DFT results

compound & theory & vibrational free energy (50 K) [meV/atom] & vibrational free energy (100 K) [meV/atom] & vibrational free energy (200 K) [meV/atom] & vibrational free energy (298 K) [meV/atom] & vibrational free energy (600 K) [meV/atom] & vibrational free energy (1000 K) [meV/atom] \\
\hline
kesterite-type copper zinc silicon selenide & r²SCAN & 31 & 27 & 7 & -25 & -162 & -404 \\